First-principles data

- tetragonal Mg3NbPd4 in P4/mmm, No. 123: DFT-r2SCAN 4d-projected electron count per Nb site in the occupied bands 4.2, normalized first moment of the occupied Nb 4d projected density of states about EF -2.19 eV, 4d-projected electron count per Pd site in the occupied bands 9.5, normalized first moment of the occupied Pd 4d projected density of states about EF -3.45 eV
- trigonal Sb2S in P-3m1, No. 164, (0001) face, outermost layer Sb, subsurface Sb and Sb and, on the other side, outermost layer S, subsurface Sb: r2SCAN+rVV10 averaged surface energy E_surf 0.21 J m⁻², cleavage energy 25.7 meV Å⁻², directionally averaged mean tensile surface stress f 0.6 N/m